Simulation summary

GdSi in Pnma by AM05 (remark: in its own antiferromagnetic order) → magnetic moment per formula unit 0.00 μB
EuAg8Hg15Ga8S32 in P-4 by r2SCAN (remark: the magnetic order is undecided) → net magnetisation 6.82 μB per formula unit
Hf4GaAlC2 in #187 by PBEsol → net magnetisation 0.00 μB per formula unit
NaPd2B2 in #70 by r2SCAN → magnetic moment per formula unit 0.00 μB
EuGdN2 in P4/mmm by r2SCAN → magnetic moment 13.0 μB/formula unit
Mn2Fe2NiPd2 in #107 by HSE06 (remark: another spin order may be lower) → magnetic moment 14.51 μB/formula unit
GeIr2O5 in #2 by r2SCAN → net magnetic moment 0.00 μB/formula unit
AgTaS2 in #194 by r²SCAN+rVV10 → magnetic moment 0.00 μB/formula unit
NiWO4 in P21/c by HSEsol (remark: other calculations of this phase find no net moment) → magnetic moment per formula unit 2.00 μB
LiMnH3 in #59 by r2SCAN → total spin moment per formula unit 3.0 μB
ZnCo3Te4 in #215 by r2SCAN → magnetic moment 0.00 μB per formula unit
NaEuHf2O6 in #65 by r2SCAN → magnetic moment 6.0 μB per formula unit